{"compound": "RuCoNiGe6 (ruthenium cobalt nickel germanide)", "space_group": "C2/m, monoclinic", "method": "LAK", "remark": "doubtful: it includes the strain energy of another functional's geometry", "total-energy difference E − E(ordered Imm2) [meV atom⁻¹]": 0.502}